Calculations on Nb3Co8Pt in P3m1 (at 12 GPa) with DFT (r2SCAN) yield a lattice constant a of 4.670 Å, a lattice constant c of 7.681 Å, a density of 10.82 g/cm³, a mean distance to the nearest neighbour of 2.441 Å, a shortest distance from Pt to its first shell of neighbours of 2.716 Å and a longest distance from Pt to its first shell of neighbours of 2.835 Å.